Simulation summary

We ran PBEsol+DMFT on CoCrP₂(010) surface [P2₁/m] (7.7 Å slab) and found that its maximum long-time d-shell magnetic moment in the paramagnetic phase is 1.414 μ_B, its maximum equal-time d-shell moment is 2.380 μ_B and its quasi-particle mass in units of the bare band mass is 1.929. When Sc₃Pd₅In [P6₃/mcm] is calculated with r²SCAN, the bare intraband plasma frequency ħω_p is 3.67 eV, the smallest principal Drude plasma energy ħω_p is 3.59 eV, the ħω of the lowest plasmon is 10.83 eV, the LSPR quality factor −ε′/ε″ (λ = 633 nm) is 0.21, the fraction of incident sunlight absorbed by an opaque specimen is 39 % and the luminous transmittance T_lum for a 10 nm thin film is 38 %. We ran PBEsol on Sc₆Bi₃TeSe₂ [C2/m] (remark: without LO-TO splitting) and found that its ω_max(Γ) is 233 cm^-1. When ThSe (100) deposited on Mg₂PN₃ (100) is calculated with r2SCAN+rVV10 (remark: this method failed a lab check: work of separation), the ideal work of separation is 0.74 J m⁻². When Mg2ZnS3 [Cc] is calculated with r²SCAN, the specific heat at constant volume at 298 K is 0.629 J/g·K. We ran HSE12s on Hf₂ZrSiO₈ [P-42m] and found that its threshold energy for strong absorption (10 per micrometer) is 7.202 eV, its reflectance at 589 nm is 11.28 %, its index of refraction at 589 nm is 2.011, its optical constant k at λ = 589 nm is 0.000, its index of refraction at 193 nm is 2.387 and its optical constant k at λ = 193 nm is 0.055. When the amorphous Al₂O₃/largely disordered Al₃Ru interface, interfacial oxygen 4.5 nm⁻² is calculated with r2SCAN with HSE06 band edges (remark: a learned potential made the glass; doubtful), the Schottky barrier to the valence band is 4.627 eV. When TiVNi [P4/nmm] is calculated with r²SCAN, the average atomic basin volume of titanium from Bader analysis is 10.4 Å^3, the average atomic basin volume of vanadium from Bader analysis is 14.7 Å^3 and the average atomic basin volume of nickel from Bader analysis is 15.1 Å^3. We ran r2SCAN+rVV10 on AlC [R-3m] and found that its density is 2.81 g/cm³, its E_compound − E_competing phases is 112 meV atom⁻¹ and its cohesive energy is 5.81 eV/atom. When RbZnSb [P63/mmc] is calculated with SevenNet-0+D3(BJ) (machine-learned potential), the lowest ω_opt(Γ) (< 0 if imaginary) is 28.34 cm^-1. When TiPtS₂Se₂ [P-3m1] (at 3 GPa) is calculated with rVV10 (remark: without LO-TO splitting), the ω_max(Γ) is 330 cm^-1. When Zr₃Pd₄Zn₄ [Immm] is calculated with r²SCAN, the spectral width of the indefinite-permittivity range is 0.00 eV and the average interband dielectric loss factor ε″ over the 800–2500 nm band is 46. We ran r²SCAN on V_{As}⁰ (site 6 of 8) in InGa₃Al₄As₈ [Pm] (64-atom supercell, referenced to the pure elements) and found that its defect formation energy is 4.59 eV. When Ba2Sr6PtIn [Fm-3m] is calculated with r²SCAN, the intraband plasma frequency is 2.20 eV, the RMS Fermi velocity is 3.91 ×10⁵ m/s, the ρ0 × λ is 42.1 ×10⁻¹⁶ Ω m² and the spin polarization of the current is -29 %. When Mg₂AuAl(10-11) surface [P6₃/mmc] (terminated by Mg over MgAl) is calculated with r²SCAN, the outward relaxation of surface Mg atoms relative to the slab center is -0.02 Å. We ran r²SCAN on CeRh₃ [Pm-3m] and found that its bare intraband plasma frequency ħω_p is 5.50 eV, its ħω of the lowest plasmon is 10.60 eV, its LSPR quality factor −ε′/ε″ (λ = 633 nm) is 0.77, its fraction of incident sunlight absorbed by an opaque specimen is 38 %, its luminous transmittance T_lum for a 10 nm thin film is 29 % and its average interband dielectric loss factor ε″ over the 800–2500 nm band is 39. When Li2UPuF8 [I-4] is calculated with r2SCAN+U, the electron DOS effective mass is 30 m_e, the Nc at 300 K is 4.2e+21 per cm³, the energy offset of the next same-spin conduction band is 0.19 eV, the valence-band density-of-states effective mass is 34 m_e, the effective density of states in the valence band at 300 K is 5e+21 per cm³ and the E(VB) − E(VB−1) in the spin channel of the valence-band maximum is 0.04 eV. We ran r2SCAN+rVV10 shifted to the HSE06 gap on C₁₂H₁₈ [R-3] and found that its direct absorption onset at α = 1 μm⁻¹ is 4.97 eV, its calculated absorption onset relative to the band gap is 0.03 eV, its direct absorption onset at α = 10 μm⁻¹ is 5.02 eV, its absorption coefficient at 589 nm from direct transitions is 0.00 per μm and its photovoltaic efficiency limit of a 0.5 μm film from direct optical transitions is 0.0 %. When Sr2Pt4Zn3Si [P-4m2] is calculated with r²SCAN, the Bader partial charge averaged over Sr sites is 1.44 e, the Bader partial charge averaged over Pt sites is -1.19 e, the Bader partial charge averaged over Zn sites is 0.38 e and the Bader partial charge averaged over Si sites is 0.75 e. When CaMoO₃ [P2₁/c] is calculated with r2SCAN+U, the C44 is 110 GPa, the C55 is 84.1 GPa, the C66 is 67.2 GPa, the C15 is 17.1 GPa, the C25 is -6.1 GPa and the C35 is 0.3 GPa. We ran r2SCAN+rVV10 on In₃Sn₃Se₈ [R-3m] and found that its tin electric field gradient (Vzz) is 2.30 ×10²¹ V/m² and its EFG asymmetry parameter η at the Sn site is 0.57. When Tl₂CeUO₆ [Fm-3m] is calculated with r²SCAN, the 6s orbital population per Tl atom (occupied states) is 1.8, the centroid of the occupied Tl 6s PDOS (E_VBM = 0) is -2.92 eV, the 6p orbital population per Tl atom (occupied states) is 0.5, the centroid of the occupied Tl 6p PDOS (E_VBM = 0) is -2.75 eV, the 5d orbital population per Ce atom (occupied states) is 1.4 and the centroid of the occupied Ce 5d PDOS (E_VBM = 0) is -3.35 eV. We ran r2SCAN+rVV10 on Bi4Se3S3 [Pmc21] and found that its one-dimensional r.m.s. amplitude of vibration of bismuth atoms at 298 K is 0.122 Å, its one-dimensional r.m.s. amplitude of vibration of selenium atoms at 298 K is 0.110 Å and its one-dimensional r.m.s. amplitude of vibration of sulfur atoms at 298 K is 0.112 Å. When Ba₂Co₂Ge₂N [P-1] is calculated with r²SCAN, the elastic shear modulus is 27.3 GPa, the modulus of elasticity is 69.8 GPa, the Poisson's coefficient ν is 0.28, the density is 6.10 g/cm³, the bulk modulus of elasticity is 50.3 GPa and the universal anisotropic index is 1.5.